First-principles data

Ga3NAs2 (P3m1) was studied in DFT (PBEsol), where its conventional cell volume (Z = 1) equals 112.3 Å³.